First-principles data

crystal & symmetry & theory & 5d orbital population per Ir atom (occupied states) & occupied Ir 5d band center relative to the valence band maximum [eV] & 2p orbital population per O atom (occupied states) & occupied O 2p band center relative to the valence band maximum [eV] \\
\hline
Na4IrO5 & P-1 & DFT-r2SCAN & 6.1 & -4.83 & 5.0 & -2.61 \\